Calculated properties

| compound | symmetry | case | functional | remark | result | measured |
|---|---|---|---|---|---|---|
| Mn$_3$P$_2$ | #62 | - | hybrid DFT (HSE06) | - | computed energy band gap 0.00 eV | - |
| C$_8$H$_6$N$_4$O$_8$ | #14 | - | r²SCAN+rVV10 shifted to the HSE06 gap | - | index of refraction at 48° to the a-axis for a wavelength of 589 nm 1.61; n (E ∥ b, λ = 589 nm) 1.69; principal refractive index at 589 nm (axis inclined 37° to c) 1.89 | - |
| CuMgInTe3 | Cm | Li on Mg's site | r²SCAN+rVV10 with HSE06 band edges | - | number of unpaired electrons in the 0 charge state 1; number of unpaired electrons in the -1 charge state 0.00 | - |
| BaPdTe | P63/mmc | Sr substituting for Ba, 1 in 8 | HISS | - | computed largest E$_g$ near the Fermi energy 0.789 eV; computed occupied-unoccupied gap 0.789 eV | - |
| Li$_5$N$_4$NbZn | #59 | N-site C | r²SCAN, against HSE06's band edges | - | donor energy level below the bottom of the conduction band 2.98 eV; acceptor ionization energy 1.62 eV; ionization energy of the deepest defect level, measured from the nearer band edge 1.62 eV; acceptor-related emission peak energy 1.68 eV; classical carrier capture barrier ΔE$_b$ 1.30 eV | - |
| Sb$_2$S$_3$(100) covered by MnGa(001) | - | - | r²SCAN+rVV10 | - | d$_{min}$ (film–substrate) 2.36 Å | - |
| CuO$_4$SnZn$_2$ | #44 | - | DFT (LDA) | - | volume per atom 14.1 Å^3/atom | - |
| GeO$_4$Ti | #65 | temperature: 300, grain: 20 | Boltzmann equation in the hybrid HSE06 | - | average κ$_L$ at room temperature (HSE06, BTE) 18.79 W/(m·K); HSE06 Boltzmann-transport lattice thermal conductivity κ$_l$ along the poorest-conducting direction at room temperature 13.49 W/(m·K); anisotropy factor κ$_{lat}$(max)/κ$_{lat}$(min) at room temperature from the BTE with the HSE06 hybrid functional 2.01; mean ratio of phonon linewidth to phonon frequency at room temperature from the Boltzmann equation with HSE06 force constants 2.45 %; wave-like tunneling fraction of κ$_L$ at room temperature from the Boltzmann transport equation with HSE06 2.62 %; orientation-averaged phonon thermal conductivity at room temperature for a crystallite size of 20 nm, calculated with the HSE06 hybrid functional 8.4 W/(m·K) | - |
| NASICON-type MnO$_{24}$P$_6$Ti$_4$(0001) slab | - | outermost layer Ti, subsurface 3 O | r²SCAN+U | - | displacement of surface titanium atoms away from the middle of the slab -1.57 Å | - |
| Be$_2$CuGaTe$_4$ | #121 | - | r²SCAN + SOC | The undoped crystal's own electrons and holes change the coefficient by 10 μV/K or more up to 10¹⁸ per cm³ at 900 K, and the second set's often at heavier doping and lower temperature too. Those values hang on the gap, and on giving electrons and holes the same relaxation time. r2SCAN usually makes a gap too narrow. HSE06 gives these bands a gap of 1.37 eV | S$_{undoped}$(600 K) with DOS scattering -188 uV/K; S$_{undoped}$(900 K) with DOS scattering -202 uV/K | - |
| Br$_3$ClK$_2$Zn | #11 | - | r²SCAN+rVV10 | - | conduction-band density-of-states effective mass 0.41 m₀; 300 K effective density of conduction-band states N$_C$ 6.5e+18 cm^-3; energy of the next conduction band above the lowest one 1.21 eV; effective mass of a hole (m*$_h$) 1.1 m₀; density-of-states mass m$_d$* for holes 3.4 m₀; effective density of states in the valence band at room temperature 1.6e+20 cm^-3 | - |
| cassiterite (O$_2$Sn) | - | +2.25% shear strain between [110] and [001] | DD-r²SCANH | - | computed energy band gap 3.84 eV | unstrained O2Sn (rutile, P42/mnm): band gap 3.5 eV |